First-principles data

Na3LiGe4 in Pnma / DFT (PBEsol) / unit cell volume 741.9 Å³ / number of atoms in the cell 32 / volume per atom 23.18 Å³
MnPt₂Co₃ in C2/m / DFT (PBEsol) / unit cell volume (Z = 2) 148.6 Å³
K₄Zn₃Ga₂Sb₃ in P-6m2 / r2SCAN+rVV10 / unit cell volume 362.8 Å³ / number of atoms in the cell 12 / volume per atom 30.23 Å³
InSH in P-6m2 / SG4 / cell volume (3 atoms) 42.36 Å³ / volume per atom 14.12 Å³
bismuthinite (Bi₂S₃) / PET-OMAD-S+D3(BJ) (machine-learned potential) / volume of the unit cell 458.0 Å³ / number of formula units Z 4
V₃PdPt₁₂ in P4/mmm / DFT (r2SCAN) / cell volume V (16 atoms) 237.8 Å³ / volume per atom 14.86 Å³
fcc Ni / LAK / cell volume V (4 atoms) 44.84 Å³
SiP in R3m / r2SCAN+rVV10 / volume of the unit cell (hexagonal axes) 246.7 Å³ / number of formula units Z 6
ZrSnF₆ in Fm-3m / DFT (PBE) / unit cell volume (Z = 4) 706.9 Å³ / volume per atom 22.09 Å³
Nb6MoW in Cmmm / SOGGA / cell volume V (16 atoms) 268.1 Å³
RuWCrN3 in P3m1 / DFT (r2SCAN) (remark: doubtful: the cells may be in different spin or electronic states, so their differences needn't come from the stated change) / cell volume V 57.85 Å³ / number of formula units Z 1
Ga₄SnSe₇ in Pc / hybrid DFT (HSE06) / conventional cell volume 649.9 Å³ / number of formula units Z 2 / volume per atom 27.08 Å³
cubic perovskite TlCaF₃ / DFT (r2SCAN) / unit cell volume 87.70 Å³ / number of formula units Z 1
Mg₂SnSiN₄ in Pc / MACE-MPA-0 (machine-learned potential) / unit cell volume (16 atoms) 202.0 Å³ / volume per atom 12.63 Å³
ZnMn₂Br₆ in C2/c / r2SCAN+U+rVV10 / unit-cell volume (36 atoms) 998.3 Å³
CaAg₂S₂ in P-3m1 / PET-OMat-S (machine-learned potential) / conventional cell volume 105.2 Å³ / number of formula units Z 1
Nb₈V₃N₁₂ in P-31m / DFT (r2SCAN) / cell volume 241.0 Å³ / number of formula units Z 1
Ti₃Au in P4/mmm / PET-OMat-S (machine-learned potential) / volume of the unit cell 68.52 Å³ / number of atoms in the cell 4
Cu₃ZrO₅ in P-1 / DFT (r2SCAN) / cell volume V 391.7 Å³ / number of atoms in the cell 36
Al2TeSe in R3m / MACE-MPA-0+D3(BJ) (machine-learned potential) / cell volume V (hexagonal axes, 12 atoms) 326.7 Å³
CuAu-ordered AlGaAs₂ in P-4m2 / GFN1-xTB (tight binding) / unit cell volume 91.12 Å³ / number of formula units Z 1
Hf₂ZrSi₂ in Pmc2₁ / DFT (r2SCAN) / unit cell volume (10 atoms) 182.0 Å³ / volume per atom 18.20 Å³
YbNi2Si2 in I4/mmm / DFT (r2SCAN) / volume of the unit cell 146.6 Å³ / number of atoms in the cell 10
Cu2ZnSiTeS3 in Cm / DFT (r2SCAN) / unit-cell volume 317.0 Å³ / number of atoms in the cell 16